First-principles data

1. Mn2Ti4O9F2 (space group C2/m): DFT (r2SCAN) magnetic moment 0.00 μB per formula unit
2. OsW7Sb16O48 (space group P1): r2SCANh magnetic moment 0.00 μB per formula unit
3. Cs2MnV2O6Br2 (space group Cmm2): r2SCAN+U magnetic moment 0.00 μB per formula unit
4. SrMgPt (space group Pnma): DFT (r2SCAN) magnetic moment 0.00 μB per formula unit
5. NaCl-type ThGe: DFT (r2SCAN) magnetic moment 0.00 μB per formula unit
6. antiperovskite Mn3GaC: DFT (r2SCAN) (remark: other calculations of this phase find no net moment) magnetic moment 6.34 μB per formula unit
7. Ca2SmRu2 (space group C2/m): DFT (r2SCAN) (remark: 4f moments left out) magnetic moment 0.00 μB per formula unit
8. YAuF6 (space group P4212): DFT (r2SCAN) magnetic moment 0.00 μB per formula unit
9. CrFe2 (space group Fmmm): DFT (PBEsol) magnetic moment 0.00 μB per formula unit
10. Na2Sn2O3 (space group I213): DFT (r2SCAN) magnetic moment 0.00 μB per formula unit
11. RbCa2NpBr8 (space group P2/m): r2SCAN+rVV10 magnetic moment 0.00 μB per formula unit
12. CaZrN2 (space group R-3m): DFT (r2SCAN) magnetic moment 0.00 μB per formula unit